Simulation summary

Calculations on RbBiIn2Cl6 (R3) with DFT-r2SCAN (remark: doubtful: it relaxed to a cell whose proportions differ from the given one's by over 8%) yield a conventional cell volume (hexagonal axes, Z = 3) of 1021 Å³. Calculations on SO2 (Ama2) with DFT-r2SCAN (remark: doubtful: it relaxed to a cell whose proportions differ from the given one's by over 8%) yield a conventional cell volume of 164.9 Å³ and a number of atoms in the cell of 12. Calculations on B19 WIr (Pmma) with DFT-PBE yield a conventional cell volume of 60.44 Å³ and a number of formula units Z of 2. Calculations on Au2In2Sb (P-3m1) with DFT-r2SCAN yield a conventional cell volume of 120.6 Å³ and a number of atoms in the cell of 5. Calculations on AgCd2AlS4 (Cm) with DFT-HSE06 yield a conventional cell volume of 376.3 Å³ and a number of formula units Z of 2. With r2SCAN+U+rVV10, we obtain for MnScO3 (P-1) a conventional cell volume of 109.9 Å³ and a number of atoms in the cell of 10. Calculations on PtNi (R-3m) with DFT-PBEsol yield a conventional cell volume (hexagonal axes, 6 atoms) of 78.09 Å³. With DFT-PBEsol, we obtain for Sr2NbTiO6 (P4/mmm) a conventional cell volume (Z = 1) of 124.1 Å³. Calculations on Ta3TeSe5 (Cm) with r2SCAN+D3(BJ) yield a conventional cell volume (18 atoms) of 411.2 Å³. Calculations on Lu2Ge2O7 (C2/m) with DFT-r2SCAN yield a conventional cell volume (22 atoms) of 298.5 Å³. Calculations on K3AcNp2Te6 (C2/m) with r2SCAN+rVV10 yield a conventional cell volume of 915.8 Å³, a number of atoms in the cell of 24 and a volume per atom of 38.16 Å³. Calculations on GaAlB2AsP3 (Pm) with DFT-r2SCAN yield a conventional cell volume of 131.9 Å³ and a number of atoms in the cell of 8.